DFT results

Calculations on LaZrTaO6 in P42nm with SevenNet-l3i5 (machine-learned potential) yield a volume of the conventional unit cell of 256.4 Å³ and a number of atoms in the cell of 18.
Calculations on LaOBr in P4/nmm with LAK yield a conventional cell volume (Z = 2) of 135.5 Å³ and a volume per atom of 22.59 Å³.
With PBEsol, we obtain for Bi3CoMn2S6 in C2/m a volume of the unit cell (24 atoms) of 473.2 Å³.
With r2SCAN, we obtain for SnPt2Sb in P-6m2 a unit-cell volume of 82.16 Å³ and a number of atoms in the cell of 4.
With r2SCAN, we obtain for CdZn3GeO6 in R3m a volume of the conventional unit cell (hexagonal axes, Z = 3) of 392.8 Å³ and a volume per atom of 11.90 Å³.
Calculations on CsCl2 in I4/mmm with rev-vdW-DF2 yield a unit cell volume of 459.6 Å³, a number of atoms in the cell of 12 and a volume per atom of 38.30 Å³.
With vdW-DF-cx, we obtain for CoFeTiSi in F-43m a unit cell volume of 182.3 Å³ and a number of atoms in the cell of 16.
Calculations on Sc2Zn2S5 in Cc with r2SCAN+rVV10 yield a volume of the unit cell (Z = 8) of 1478 Å³ and a volume per atom of 20.53 Å³.
Calculations on MoSnO3 in Pc with r2SCAN+rVV10 yield a unit cell volume (80 atoms) of 1062 Å³ and a volume per atom of 13.27 Å³.
With r2SCAN+U, we obtain for NiCuF5 in C2 a volume of the unit cell (Z = 4) of 303.2 Å³.
Calculations on AlYSc2N4 in P4mm with HISS yield a cell volume V of 92.52 Å³ and a number of formula units Z of 1.
Calculations on BiCuHgSe3 in Pc with r2SCAN+rVV10 yield a conventional cell volume (12 atoms) of 299.8 Å³ and a volume per atom of 24.98 Å³.
Calculations on huanzalaite (WMgO4) with vdW-DF3-opt2 yield a cell volume V (12 atoms) of 132.2 Å³ and a volume per atom of 11.02 Å³.
Calculations on MoCrF6 in R-3 with PET-OMat-S (machine-learned potential) yield a volume of the conventional unit cell (hexagonal axes, 24 atoms) of 339.7 Å³.
Calculations on AlHg3La in I4mm with PBEsol yield a unit-cell volume (10 atoms) of 234.0 Å³.
With PBE, we obtain for Fe3GeTe2 in P63/mmc a unit-cell volume of 243.8 Å³ and a number of formula units Z of 2.
Calculations on Al4BP5 in I-4m2 with GFN1-xTB (tight binding) yield a unit cell volume (Z = 2) of 390.1 Å³.
With PBEsol, we obtain for Ni5Co in P2/m a cell volume V (6 atoms) of 62.21 Å³.
With r2SCAN, we obtain for BaCo4Sn12 in Im-3 a cell volume (Z = 2) of 799.3 Å³.
Calculations on CuNaAs in P63/mmc with PBE yield a cell volume (Z = 2) of 125.8 Å³ and a volume per atom of 20.97 Å³.
Calculations on Y2Br3 in C2/m with r2SCAN+rVV10 yield a unit cell volume of 589.6 Å³ and a number of atoms in the cell of 20.
With CHGNet 0.3.0 (machine-learned potential), we obtain for CoGe2 in I4/mcm a volume of the unit cell (12 atoms) of 171.4 Å³ and a volume per atom of 14.28 Å³.
Calculations on CoFe8 in R-3 with r2SCAN yield a cell volume (hexagonal axes) of 314.0 Å³ and a number of formula units Z of 3.
With PBEsol, we obtain for ordered Mg0.5Hg0.5Te0.5Se0.5 in Cm a cell volume of 486.2 Å³ and a number of atoms in the cell of 16.
With r2SCAN, we obtain for SrAg in Pnma a cell volume V of 252.6 Å³ and a number of formula units Z of 4.
Calculations on AlAuScLi in F-43m with LDA yield a unit cell volume (16 atoms) of 250.8 Å³.
Calculations on In2MgSe2S2 in P1 with r2SCAN yield a conventional cell volume (7 atoms) of 190.4 Å³ and a volume per atom of 27.21 Å³.
Calculations on Cr5B4 in P42/mmc with PBEsol yield a volume of the unit cell of 153.0 Å³ and a number of formula units Z of 2.
Calculations on Re2C in P63/mmc with rev-vdW-DF2 yield a conventional cell volume of 69.48 Å³ and a number of atoms in the cell of 6.
Calculations on InZr2 in P63/mmc with PBEsol yield a cell volume of 129.7 Å³ and a number of formula units Z of 2.
With PBE+U, we obtain for AlGd2Mg2 in Fdd2 a cell volume (40 atoms) of 1055 Å³.
With r2SCAN, we obtain for InZnPtZr in F-43m a unit cell volume (Z = 4) of 286.2 Å³.